Simulation summary

DFT-PBEsol predicts that Y3HfO6 (P21/m) has a conventional cell volume (20 atoms) of 256.4 Å³.

r²SCAN+rVV10 gives Y5RuBi2 (Pnma) a conventional cell volume of 885.4 Å³, a number of atoms in the cell of 32 and a volume per atom of 27.67 Å³.

DFT-r2SCAN predicts that Pm4Si3 (I-43d) has a conventional cell volume (Z = 4) of 741.2 Å³ and a volume per atom of 26.47 Å³.

DFT-PBEsol gives Li2BaI4 (C2/m) (remark: doubtful: two programs disagree under PBEsol) a conventional cell volume of 556.4 Å³ and a number of formula units Z of 2.

DFT-r2SCAN predicts that VCr2Ni9 (P4/mmm) has a conventional cell volume (12 atoms) of 131.8 Å³.

HSE06+D3 gives I3F (Cmc21) a conventional cell volume (Z = 4) of 624.8 Å³.

DFT-PBE gives Ni3Cd2Ga (P4/mmm) a conventional cell volume of 86.22 Å³ and a number of atoms in the cell of 6.

DFT-PBEsol predicts that InScMn2O6 (P-3m1) has a conventional cell volume of 111.9 Å³, a number of formula units Z of 1 and a volume per atom of 11.19 Å³.

PET-OMat-S (machine-learned potential) predicts that LiRuC2O6 (R-3) has a conventional cell volume (hexagonal axes) of 287.5 Å³, a number of atoms in the cell of 30 and a volume per atom of 9.584 Å³.

DFT-HSE06 gives cupric hexafluorosilicate (P-1) a conventional cell volume of 92.81 Å³ and a number of formula units Z of 1.

DFT-PBEsol predicts that Al4NP2As (Pmm2) has a conventional cell volume of 142.5 Å³, a number of atoms in the cell of 8 and a volume per atom of 17.81 Å³.

DFT (LDA) predicts that KBiF4 (P4/mmm) has a conventional cell volume (Z = 1) of 93.29 Å³.